{"formula": "CoSbF5", "sg": "C2/c", "xc": "r2SCAN+U", "Co–F nearest-neighbor distance [Å]": 1.97, "Sb–F nearest-neighbor distance [Å]": 1.97}
{"formula": "Er6Co2Ga", "sg": "Immm", "xc": "r²SCAN", "shortest Co–Co distance [Å]": 2.18, "Er–Co nearest-neighbor distance [Å]": 2.71, "Er–Ga nearest-neighbor distance [Å]": 2.94}